According to r²SCAN, Ag3SeF in R3, #146 has a net magnetization of 0.0 Bohr magnetons per atom.
At the r2SCAN+U level, NiMnCl4 in Fdd2, #43 shows a net magnetization of 0.0 Bohr magnetons per atom.
According to r²SCAN, TlCu7Se4 in Cm, #8 has a net magnetization of 0.0 Bohr magnetons per atom.
According to r²SCAN, Cr3VSe2S4 in Imm2, #44 has a net magnetization of 1.1 Bohr magnetons per atom.
According to r²SCAN, Rb5In4I9 in P-3m1, #164 has a net magnetization of 0.0 Bohr magnetons per atom.
At the r²SCAN level, BaIr2Ge2 in I4/mmm, #139 shows a net magnetization of 0.0 Bohr magnetons per atom.
At the r²SCAN level, TbBi2O4Cl in P4/mmm, #123 (remark: 4f moments left out) shows a net magnetization of 0.0 Bohr magnetons per atom.
According to r²SCAN, Li2AgAlP2 in P-4m2, #115 has a net magnetization of 0.0 Bohr magnetons per atom.
According to r²SCAN, SnTe2 in P-3m1, #164 has a net magnetization of 0.0 Bohr magnetons per atom.
At the r²SCAN level, PaOs in Cmcm, #63 shows a net magnetization of 0.0 Bohr magnetons per atom.
At the r2SCANh level, CsBaPtAu in F-43m, #216 shows a net magnetization of 0.0 Bohr magnetons per atom.
At the r2SCAN+rVV10 level, CsGa2I7 in C2, #5 shows a net magnetization of 0.0 Bohr magnetons per atom.
At the r²SCAN level, LiBaBr3 in Cmcm, #63 shows a net magnetization of 0.0 Bohr magnetons per atom.
According to optB86b-vdW, SnO in P21/c has a net magnetization of 0.0 Bohr magnetons per atom.
At the r2SCAN+rVV10 level, Sc2SnF8 in Cmmm, #65 shows a net magnetization of 0.0 Bohr magnetons per atom.
At the r²SCAN level, Y2P in R-3m shows a net magnetization of 0.0 Bohr magnetons per atom.
According to r2SCAN+rVV10, RbTaS3 in P63mc has a net magnetization of 0.0 Bohr magnetons per atom.
At the PBE level, Li2FeO4 in I-4 shows a net magnetization of 0.0 Bohr magnetons per atom.
According to HSE06, LiCd2AlS4 in I-42m, #121 has a net magnetization of 0.0 Bohr magnetons per atom.
According to r2SCAN+U, MnF2 in Pa-3, #205 has a net magnetization of 0.0 Bohr magnetons per atom.
According to r²SCAN, CaZrTeO6 in Pc, #7 has a net magnetization of 0.0 Bohr magnetons per atom.
According to r²SCAN, LiMnAs in P4222, #93 has a net magnetization of 0.0 Bohr magnetons per atom.
At the r²SCAN level, Cs3CuGe4 in Cmcm, #63 shows a net magnetization of 0.0 Bohr magnetons per atom.
According to r²SCAN, Pt5PbGe in P4/nmm has a net magnetization of 0.0 Bohr magnetons per atom.
According to r2SCAN+rVV10, TlAsS2 in Cc, #9 has a net magnetization of 0.0 Bohr magnetons per atom.
At the PBEsol level, BaAg2CuTe3 in C2/m, #12 shows a net magnetization of 0.0 Bohr magnetons per atom.
At the PBE level, Rb2NaAgTe2 in Pccm, #49 shows a net magnetization of 0.0 Bohr magnetons per atom.
According to r2SCAN+U+rVV10, Cs3Mo2Cl9 in R3m has a net magnetization of 0.0 Bohr magnetons per atom.
At the HSE06+D3 level, Na2CuV2F14 in C2, #5 shows a net magnetization of 0.0 Bohr magnetons per atom.
At the r2SCAN+rVV10 level, VSb in Cmcm, #63 shows a net magnetization of 0.0 Bohr magnetons per atom.
According to optB86b-vdW, NaLiEr2Te4 in R-3m, #166 (remark: 4f moments left out) has a net magnetization of 0.0 Bohr magnetons per atom.
According to HSE06, LiMg3GaO5 in Cm, #8 has a net magnetization of 0.0 Bohr magnetons per atom.